[r2SCAN meta-GGA] orthorhombic TiRu2OsAl2(001) slab [No. 51]: r2SCAN energy change on adsorption of N2 without dissociation = -0.97 eV
[r2SCAN meta-GGA] CePaC2 [R-3m], (10-14) surface: r2SCAN energy change on adsorption of N2 without dissociation = -0.92 eV
[r2SCAN meta-GGA] monoclinic Ca2Cd2Bi3(100) slab [No. 12]: r2SCAN energy change on adsorption of N2 without dissociation = -0.27 eV
[r2SCAN meta-GGA] TaWB2 [C2/m], (112) surface: r2SCAN energy change on adsorption of N2 without dissociation = -0.76 eV